DFT (LDA) predicts that Heusler MnNi2Sb has a unit cell volume of 208.0 Å³ and a number of formula units Z of 4.
DFT-r2SCAN gives Na3NiH5 (space group Cmcm) a unit cell volume (Z = 4) of 384.5 Å³.
DFT-r2SCAN gives NbNiSn (space group P63mc) a unit cell volume (Z = 2) of 101.2 Å³.
DFT-HSE06 predicts that NaBaP (space group F-43m) has a unit cell volume (Z = 4) of 390.6 Å³ and a volume per atom of 32.55 Å³.